compound & symmetry & method & result \\
\hline
Cs3Au(N3)2 & P4/nbm & r²SCAN+rVV10 & volume of the conventional unit cell 485.2 Å³; number of formula units Z 2 \\
BiAsTe$_3$ & P2$_1$/m, #11 & SevenNet-l3i5 (machine-learned potential) & volume of the conventional unit cell (Z = 2) 353.2 Å³ \\
pyrite-type nickel disulfide & - & r2SCAN & volume of the conventional unit cell 184.7 Å³; number of formula units Z 4; volume per atom 15.39 Å³ \\
Tl$_4$Ga$_3$InSe$_8$ & P3m1, #156 & MACE-MPA-0+D3(BJ) (machine-learned potential) & volume of the conventional unit cell (16 atoms) 450.5 Å³ \\
Co$_6$La$_{12}$Ca & Im-3, #204 & r2SCAN & volume of the conventional unit cell (Z = 2) 1109 Å³ \\
Nb$_5$Cs$_3$O$_{14}$ & P31m, #157 & r2SCAN & volume of the conventional unit cell 425.3 Å³; number of atoms in the cell 22; volume per atom 19.33 Å³ \\
Cu$_{15}$Pd$_2$Sr$_2$ & R-3m, #166 & r2SCAN & volume of the conventional unit cell (hexagonal axes, 57 atoms) 817.9 Å³; volume per atom 14.35 Å³ \\
Ba3SrCl8 & I4/mmm & r²SCAN+rVV10 & volume of the conventional unit cell 748.6 Å³; number of atoms in the cell 24; volume per atom 31.19 Å³ \\
wurtzite-kesterite ZnAg$_2$SiS$_4$ & - & PET-OMAD-S+D3(BJ) (machine-learned potential) & volume of the conventional unit cell 312.9 Å³; number of formula units Z 2 \\
potassium hexafluorostannate (K$_2$SnF$_6$) & Fm-3m, #225 & PET-OMat-S (machine-learned potential) & volume of the conventional unit cell (Z = 4) 655.4 Å³; volume per atom 18.21 Å³ \\
NiCo$_2$La & R3m, #160 & r2SCAN & volume of the conventional unit cell (hexagonal axes) 211.6 Å³; number of atoms in the cell 12; volume per atom 17.63 Å³ \\
diniobium nitride (Nb$_2$N) & P-3m1, #164 & PBE & volume of the conventional unit cell 41.51 Å³; number of atoms in the cell 3; volume per atom 13.84 Å³ \\